Computed values

Li2Zn2AsP (Cm), +1.2% uniaxial strain along [100] / r2SCAN meta-GGA / static dielectric constant κ 20.3